Computed values

Crystal, Space group, Method, Result
LaSr3As3, P213, r²SCAN+rVV10, electric field gradient Vzz at La -3.39 ×10²¹ V/m²; (Vxx − Vyy)/Vzz at the La site 0.00; modulus of the lanthanum nuclear quadrupole coupling e²Qq/h 16.9 MHz; max. NQR freq. (La) 3.62 MHz; electric field gradient Vzz at As 5.71 ×10²¹ V/m²; (Vxx − Vyy)/Vzz at the As site 0.15
Ca4InGa, C2/c, r2SCAN meta-GGA, mass density 3.00 g/cm3